formula  space group  theory  remark  energy given off on taking up O2 [eV per molecule]
InGaSeS$_{2}$  R3m, No. 160  r²SCAN+rVV10  the crystal is unstable  5.43